We ran Boltzmann equation in PET-MAD, on a structure that the potential relaxed and DFT didn't on KNa2CuO2 in Pnnm (temperature: 300) and found that its proportion of lattice thermal conductivity due to interband phonon tunnelling at 300 K (Boltzmann transport, machine-learned interatomic potential) is 15 %, its relative weight of the four-phonon channel in the scattering of phonons that carry heat, from MLIP-based Boltzmann transport at 300 K is 13 % and its MFP below which phonons contribute 50% of κ_lat at 300 K (ML potential, BTE) is 5.3 nm.
We ran Boltzmann equation in PET-MAD, on a structure that the potential relaxed and DFT didn't on Zn2SbI in Pna21 (temperature: 300) and found that its proportion of lattice thermal conductivity due to interband phonon tunnelling at 300 K (Boltzmann transport, machine-learned interatomic potential) is 25 %, its relative weight of the four-phonon channel in the scattering of phonons that carry heat, from MLIP-based Boltzmann transport at 300 K is 15 % and its MFP below which phonons contribute 50% of κ_lat at 300 K (ML potential, BTE) is 14.9 nm.
When CaCl2-type PtO2 (temperature: 300) is calculated with Boltzmann equation in PET-MAD, on a structure that the potential relaxed and DFT didn't, the proportion of lattice thermal conductivity due to interband phonon tunnelling at 300 K (Boltzmann transport, machine-learned interatomic potential) is 0.0 %, the relative weight of the four-phonon channel in the scattering of phonons that carry heat, from MLIP-based Boltzmann transport at 300 K is 4 % and the MFP below which phonons contribute 50% of κ_lat at 300 K (ML potential, BTE) is 71.9 nm.
When monoclinic LuOF (temperature: 300) is calculated with Boltzmann equation in PET-MAD, on a structure that the potential relaxed and DFT didn't, the proportion of lattice thermal conductivity due to interband phonon tunnelling at 300 K (Boltzmann transport, machine-learned interatomic potential) is 4 %, the relative weight of the four-phonon channel in the scattering of phonons that carry heat, from MLIP-based Boltzmann transport at 300 K is 5 % and the MFP below which phonons contribute 50% of κ_lat at 300 K (ML potential, BTE) is 24.7 nm.
When Be3Pt2Se5 in I-4m2 (temperature: 300) is calculated with Boltzmann equation in PET-MAD, on a structure that the potential relaxed and DFT didn't, the proportion of lattice thermal conductivity due to interband phonon tunnelling at 300 K (Boltzmann transport, machine-learned interatomic potential) is 0.0 %, the relative weight of the four-phonon channel in the scattering of phonons that carry heat, from MLIP-based Boltzmann transport at 300 K is 10 % and the MFP below which phonons contribute 50% of κ_lat at 300 K (ML potential, BTE) is 80.6 nm.
We ran Boltzmann equation in PET-OMat, on a structure that the potential relaxed and DFT didn't on La2CoGaO6 in R-3, no. 148 (temperature: 300) and found that its proportion of lattice thermal conductivity due to interband phonon tunnelling at 300 K (Boltzmann transport, machine-learned interatomic potential) is 21 %, its relative weight of the four-phonon channel in the scattering of phonons that carry heat, from MLIP-based Boltzmann transport at 300 K is 15 % and its MFP below which phonons contribute 50% of κ_lat at 300 K (ML potential, BTE) is 3.7 nm.
We ran Boltzmann equation in PET-MAD, on a structure that the potential relaxed and DFT didn't on AgRhC2O6 in R-3, no. 148 (temperature: 300) and found that its proportion of lattice thermal conductivity due to interband phonon tunnelling at 300 K (Boltzmann transport, machine-learned interatomic potential) is 6 %, its relative weight of the four-phonon channel in the scattering of phonons that carry heat, from MLIP-based Boltzmann transport at 300 K is 15 % and its MFP below which phonons contribute 50% of κ_lat at 300 K (ML potential, BTE) is 12.5 nm.
We ran Boltzmann equation in PET-MAD, on a structure that the potential relaxed and DFT didn't on CdBeF4 in I41/a (temperature: 300) and found that its proportion of lattice thermal conductivity due to interband phonon tunnelling at 300 K (Boltzmann transport, machine-learned interatomic potential) is 10 %, its relative weight of the four-phonon channel in the scattering of phonons that carry heat, from MLIP-based Boltzmann transport at 300 K is 9 % and its MFP below which phonons contribute 50% of κ_lat at 300 K (ML potential, BTE) is 13.1 nm.
When Sr3Co(CN)3 in P63/m (temperature: 300) is calculated with Boltzmann equation in PET-OMat, on a structure that the potential relaxed and DFT didn't, the proportion of lattice thermal conductivity due to interband phonon tunnelling at 300 K (Boltzmann transport, machine-learned interatomic potential) is 20 %, the relative weight of the four-phonon channel in the scattering of phonons that carry heat, from MLIP-based Boltzmann transport at 300 K is 34 % and the MFP below which phonons contribute 50% of κ_lat at 300 K (ML potential, BTE) is 9.9 nm.
When K2Li2TiTe4 in P4_2/mcm, no. 132 (temperature: 300) is calculated with Boltzmann equation in PET-MAD, on a structure that the potential relaxed and DFT didn't, the proportion of lattice thermal conductivity due to interband phonon tunnelling at 300 K (Boltzmann transport, machine-learned interatomic potential) is 26 %, the relative weight of the four-phonon channel in the scattering of phonons that carry heat, from MLIP-based Boltzmann transport at 300 K is 28 % and the MFP below which phonons contribute 50% of κ_lat at 300 K (ML potential, BTE) is 5.4 nm.
When PtGeS in Pca2_1, no. 29 (temperature: 300) is calculated with Boltzmann equation in PET-MAD, on a structure that the potential relaxed and DFT didn't, the proportion of lattice thermal conductivity due to interband phonon tunnelling at 300 K (Boltzmann transport, machine-learned interatomic potential) is 0.0 %, the relative weight of the four-phonon channel in the scattering of phonons that carry heat, from MLIP-based Boltzmann transport at 300 K is 3 % and the MFP below which phonons contribute 50% of κ_lat at 300 K (ML potential, BTE) is 136.8 nm.
We ran Boltzmann equation in PET-OMAD, on a structure that the potential relaxed and DFT didn't on TlInGa2O6 in P-3m1, no. 164 (temperature: 300) and found that its proportion of lattice thermal conductivity due to interband phonon tunnelling at 300 K (Boltzmann transport, machine-learned interatomic potential) is 3 %, its relative weight of the four-phonon channel in the scattering of phonons that carry heat, from MLIP-based Boltzmann transport at 300 K is 5 % and its MFP below which phonons contribute 50% of κ_lat at 300 K (ML potential, BTE) is 40.6 nm.
When Ba2AlTaO6 in Fm-3m, no. 225 (temperature: 300, grain: 20) is calculated with Boltzmann equation in PET-MAD, on a structure that the potential relaxed and DFT didn't, the proportion of lattice thermal conductivity due to interband phonon tunnelling at 300 K (Boltzmann transport, machine-learned interatomic potential) is 5 %, the relative weight of the four-phonon channel in the scattering of phonons that carry heat, from MLIP-based Boltzmann transport at 300 K is 4 %, the MFP below which phonons contribute 50% of κ_lat at 300 K (ML potential, BTE) is 41.2 nm and the mean phonon thermal conductivity κph at 300 K and 20 nm grain size from the Boltzmann transport equation with a machine-learned interatomic potential is 3.98 W/m-K.
We ran Boltzmann equation in PET-MAD, on a structure that the potential relaxed and DFT didn't on Na2CaGeO4 in Pmn2_1, no. 31 (temperature: 300) and found that its proportion of lattice thermal conductivity due to interband phonon tunnelling at 300 K (Boltzmann transport, machine-learned interatomic potential) is 16 %, its relative weight of the four-phonon channel in the scattering of phonons that carry heat, from MLIP-based Boltzmann transport at 300 K is 8 % and its MFP below which phonons contribute 50% of κ_lat at 300 K (ML potential, BTE) is 5.8 nm.